Calculated properties

Compound  Space group  Case  Method  AMSET input high-frequency relative permittivity
Na5SrNbP4  Cmc21  temperature: 900, bands: hse06, carriers: holes, doping: 19  perturbation theory (r²SCAN)  5.7